DFT results

r2SCAN+rVV10 predicts that Sr2ZnBi5 in I4mm has a calculated energy band gap of 0.00 eV.
PBEsol gives the (1 0 0) surface of ZrIrCu in Cmcm (6.3 Å thick) a calculated energy band gap of 0.00 eV.
r2SCAN predicts that MgPtNiIn in F-43m (at 6 GPa) has a calculated energy band gap of 0.00 eV.
r2SCAN gives La47MgNi15C in Cm a calculated energy band gap of 0.00 eV.
HSE12+SOC predicts that PtSi2 in Fm-3m has a calculated energy band gap of 0.00 eV.
HSE06 predicts that Sm7VO4Se8 in Pbam (remark: 4f levels left out) has a calculated energy band gap of 2.30 eV.
HSE06 predicts that Cu2Fe3PdO8 in R-3m has a calculated energy band gap of 0.69 eV.
r2SCAN+rVV10 gives C9H11BrN2O3 in P-1 a calculated energy band gap of 3.47 eV.